Simulation summary

Ga2Te2S (space group Imm2) by r2SCAN+rVV10 and r2SCAN -> elastic stiffness constant C$_{11}$ 78.4 GPa, elastic stiffness constant C$_{12}$ 5.6 GPa, elastic stiffness constant C$_{13}$ 17.1 GPa, elastic stiffness constant C$_{22}$ 97.5 GPa, elastic stiffness constant C$_{23}$ 18.2 GPa, elastic stiffness constant C$_{33}$ 35.6 GPa
TaNbN2 (space group P63/mmc), (10-10) surface by DFT-r2SCAN -> surface formation energy 2.76 J/m^2